Crystal; Space group; Case; Theory; Remark; Result
CsTh2(PO4)3; C2/c, no. 15; n-type conduction; HSE06 + spin-orbit coupling; The electrons are so heavy that they may hop rather than move in bands, which the calculation assumes; "thermopower at 600 K for a doping level of 1e+18 cm⁻³ -828 μV/K; thermopower at 600 K for a doping level of 1e+19 cm⁻³ -629 μV/K; thermopower at 600 K for a doping level of 1e+20 cm⁻³ -430 μV/K; thermopower at 600 K for a doping level of 1e+21 cm⁻³ -229 μV/K"
K2ZrO3; Pnma, no. 62; hole-type charge carriers; r²SCAN + spin-orbit coupling; -; "thermopower at 600 K for a doping level of 1e+18 cm⁻³ 758 μV/K; thermopower at 600 K for a doping level of 1e+19 cm⁻³ 559 μV/K; thermopower at 600 K for a doping level of 1e+20 cm⁻³ 362 μV/K; thermopower at 600 K for a doping level of 1e+21 cm⁻³ 173 μV/K"
portlandite Ca(OH)2; -; hole-type charge carriers; HSE06 + spin-orbit coupling; -; "thermopower at 600 K for a doping level of 1e+18 cm⁻³ 785 μV/K; thermopower at 600 K for a doping level of 1e+19 cm⁻³ 587 μV/K; thermopower at 600 K for a doping level of 1e+20 cm⁻³ 390 μV/K; thermopower at 600 K for a doping level of 1e+21 cm⁻³ 204 μV/K"
Li4SeO5; C2/c, no. 15; hole-type charge carriers; HSE06 + spin-orbit coupling; -; "thermopower at 600 K for a doping level of 1e+18 cm⁻³ 780 μV/K; thermopower at 600 K for a doping level of 1e+19 cm⁻³ 582 μV/K; thermopower at 600 K for a doping level of 1e+20 cm⁻³ 385 μV/K; thermopower at 600 K for a doping level of 1e+21 cm⁻³ 197 μV/K"
RhSeF; P3m1, no. 156; hole-type charge carriers; HSE06 + spin-orbit coupling; -; "thermopower at 600 K for a doping level of 1e+18 cm⁻³ 575 μV/K; thermopower at 600 K for a doping level of 1e+19 cm⁻³ 378 μV/K; thermopower at 600 K for a doping level of 1e+20 cm⁻³ 191 μV/K; thermopower at 600 K for a doping level of 1e+21 cm⁻³ 65 μV/K"
CaSn2O5; Cmcm; electrons; HSE06 + spin-orbit coupling; -; "thermopower at 600 K for a doping level of 1e+18 cm⁻³ -430 μV/K; thermopower at 600 K for a doping level of 1e+19 cm⁻³ -238 μV/K; thermopower at 600 K for a doping level of 1e+20 cm⁻³ -84 μV/K"
InSeS; P21/c, no. 14; hole-type charge carriers; r²SCAN + spin-orbit coupling; -; "thermopower at 600 K for a doping level of 1e+18 cm⁻³ 678 μV/K; thermopower at 600 K for a doping level of 1e+19 cm⁻³ 480 μV/K; thermopower at 600 K for a doping level of 1e+20 cm⁻³ 286 μV/K; thermopower at 600 K for a doping level of 1e+21 cm⁻³ 123 μV/K"
CdZnSe2; P3m1, no. 156; hole-type charge carriers; r²SCAN + spin-orbit coupling; -; "thermopower at 600 K for a doping level of 1e+18 cm⁻³ 577 μV/K; thermopower at 600 K for a doping level of 1e+19 cm⁻³ 382 μV/K; thermopower at 600 K for a doping level of 1e+20 cm⁻³ 212 μV/K; thermopower at 600 K for a doping level of 1e+21 cm⁻³ 87 μV/K"
Cs2U2O7; C2/m, no. 12; hole-type charge carriers; HSE06 + spin-orbit coupling; -; "thermopower at 600 K for a doping level of 1e+18 cm⁻³ 680 μV/K; thermopower at 600 K for a doping level of 1e+19 cm⁻³ 482 μV/K; thermopower at 600 K for a doping level of 1e+20 cm⁻³ 284 μV/K; thermopower at 600 K for a doping level of 1e+21 cm⁻³ 96 μV/K"
Lu2Ge2O7; P41212; holes; r²SCAN + spin-orbit coupling; The holes are so heavy that they may hop rather than move in bands, which the calculation assumes; "thermopower at 600 K for a doping level of 1e+18 cm⁻³ 840 μV/K; thermopower at 600 K for a doping level of 1e+19 cm⁻³ 642 μV/K; thermopower at 600 K for a doping level of 1e+20 cm⁻³ 443 μV/K; thermopower at 600 K for a doping level of 1e+21 cm⁻³ 247 μV/K"
YScO3; Imma, no. 74; n-type conduction; HSE06 + spin-orbit coupling; -; "thermopower at 600 K for a doping level of 1e+18 cm⁻³ -527 μV/K; thermopower at 600 K for a doping level of 1e+19 cm⁻³ -331 μV/K; thermopower at 600 K for a doping level of 1e+20 cm⁻³ -155 μV/K; thermopower at 600 K for a doping level of 1e+21 cm⁻³ -75 μV/K"
RbAlSiO4; Pna21; electrons; HSE06 + spin-orbit coupling; -; "thermopower at 600 K for a doping level of 1e+18 cm⁻³ -484 μV/K; thermopower at 600 K for a doping level of 1e+19 cm⁻³ -288 μV/K; thermopower at 600 K for a doping level of 1e+20 cm⁻³ -116 μV/K"
BaY2MgO5; Immm, no. 71; hole-type charge carriers; HSE06 + spin-orbit coupling; -; "thermopower at 600 K for a doping level of 1e+18 cm⁻³ 804 μV/K; thermopower at 600 K for a doping level of 1e+19 cm⁻³ 606 μV/K; thermopower at 600 K for a doping level of 1e+20 cm⁻³ 408 μV/K; thermopower at 600 K for a doping level of 1e+21 cm⁻³ 210 μV/K"
NbOCl3; P-421m, no. 113; n-type conduction; r²SCAN + spin-orbit coupling; The electrons are so heavy that they may hop rather than move in bands, which the calculation assumes; "thermopower at 600 K for a doping level of 1e+18 cm⁻³ -854 μV/K; thermopower at 600 K for a doping level of 1e+19 cm⁻³ -656 μV/K; thermopower at 600 K for a doping level of 1e+20 cm⁻³ -458 μV/K; thermopower at 600 K for a doping level of 1e+21 cm⁻³ -262 μV/K"
BaLaAgO3; P21/m, no. 11; hole-type charge carriers; HSE06 + spin-orbit coupling; -; "thermopower at 600 K for a doping level of 1e+18 cm⁻³ 807 μV/K; thermopower at 600 K for a doping level of 1e+19 cm⁻³ 609 μV/K; thermopower at 600 K for a doping level of 1e+20 cm⁻³ 410 μV/K; thermopower at 600 K for a doping level of 1e+21 cm⁻³ 209 μV/K"
monoclinic WO3; P21/c, no. 14; hole-type charge carriers; r²SCAN + spin-orbit coupling; -; "thermopower at 600 K for a doping level of 1e+18 cm⁻³ 822 μV/K; thermopower at 600 K for a doping level of 1e+19 cm⁻³ 624 μV/K; thermopower at 600 K for a doping level of 1e+20 cm⁻³ 426 μV/K; thermopower at 600 K for a doping level of 1e+21 cm⁻³ 234 μV/K"
K3(B12H12)Br; R-3m, no. 166; n-type conduction; HSE06 + spin-orbit coupling; -; "thermopower at 600 K for a doping level of 1e+18 cm⁻³ -478 μV/K; thermopower at 600 K for a doping level of 1e+19 cm⁻³ -283 μV/K; thermopower at 600 K for a doping level of 1e+20 cm⁻³ -113 μV/K"
KY2CuS4; Cmcm; holes; r²SCAN + spin-orbit coupling; The undoped crystal's own electrons and holes change the coefficient by 10 μV/K or more up to 10¹⁸ per cm³ at 900 K, and the second set's often at heavier doping and lower temperature too. Those values hang on the gap, and on giving electrons and holes the same relaxation time. r2SCAN usually makes a gap too narrow; "thermopower at 600 K for a doping level of 1e+18 cm⁻³ 654 μV/K; thermopower at 600 K for a doping level of 1e+19 cm⁻³ 456 μV/K; thermopower at 600 K for a doping level of 1e+20 cm⁻³ 266 μV/K; thermopower at 600 K for a doping level of 1e+21 cm⁻³ 122 μV/K"
SrPtGe3; I4mm; electrons; r²SCAN + spin-orbit coupling; The undoped crystal's own electrons and holes change the coefficient by 10 μV/K or more up to 10²¹ per cm³ at 300 K, up to 10²¹ at 600 K and up to 10²¹ at 900 K, and the second set's often at heavier doping and lower temperature too. Those values hang on the overlap, and on giving electrons and holes the same relaxation time. HSE06 gives these bands no gap; "thermopower at 600 K for a doping level of 1e+18 cm⁻³ -7 μV/K; thermopower at 600 K for a doping level of 1e+19 cm⁻³ -7 μV/K; thermopower at 600 K for a doping level of 1e+20 cm⁻³ -7 μV/K; thermopower at 600 K for a doping level of 1e+21 cm⁻³ -9 μV/K"
AgGeNbO5; C2/c, no. 15; hole-type charge carriers; HSE06 + spin-orbit coupling; The holes are so heavy that they may hop rather than move in bands, which the calculation assumes; "thermopower at 600 K for a doping level of 1e+18 cm⁻³ 801 μV/K; thermopower at 600 K for a doping level of 1e+19 cm⁻³ 602 μV/K; thermopower at 600 K for a doping level of 1e+20 cm⁻³ 404 μV/K; thermopower at 600 K for a doping level of 1e+21 cm⁻³ 203 μV/K"
K2ZnBr4; P21, no. 4; n-type conduction; r²SCAN + spin-orbit coupling; -; "thermopower at 600 K for a doping level of 1e+18 cm⁻³ -468 μV/K; thermopower at 600 K for a doping level of 1e+19 cm⁻³ -273 μV/K; thermopower at 600 K for a doping level of 1e+20 cm⁻³ -107 μV/K"
La2SiO4Se; Pbcm, no. 57; hole-type charge carriers; r²SCAN + spin-orbit coupling; -; "thermopower at 600 K for a doping level of 1e+18 cm⁻³ 711 μV/K; thermopower at 600 K for a doping level of 1e+19 cm⁻³ 512 μV/K; thermopower at 600 K for a doping level of 1e+20 cm⁻³ 314 μV/K; thermopower at 600 K for a doping level of 1e+21 cm⁻³ 117 μV/K"
Ag2CdGeTe3Se; Cm, no. 8; n-type conduction; HSE06 + spin-orbit coupling; -; "thermopower at 600 K for a doping level of 1e+18 cm⁻³ -316 μV/K; thermopower at 600 K for a doping level of 1e+19 cm⁻³ -167 μV/K; thermopower at 600 K for a doping level of 1e+20 cm⁻³ -98 μV/K"
Cu2CdGeSe3S; Cm, no. 8; n-type conduction; r²SCAN + spin-orbit coupling; The undoped crystal's own electrons and holes change the coefficient by 10 μV/K or more up to 10¹⁸ per cm³ at 600 K and up to 10¹⁹ at 900 K, and the second set's often at heavier doping and lower temperature too. Those values hang on the gap, and on giving electrons and holes the same relaxation time. r2SCAN usually makes a gap too narrow. HSE06 gives these bands a gap of 0.97 eV; "thermopower at 600 K for a doping level of 1e+18 cm⁻³ -199 μV/K; thermopower at 600 K for a doping level of 1e+19 cm⁻³ -119 μV/K; thermopower at 600 K for a doping level of 1e+20 cm⁻³ -78 μV/K"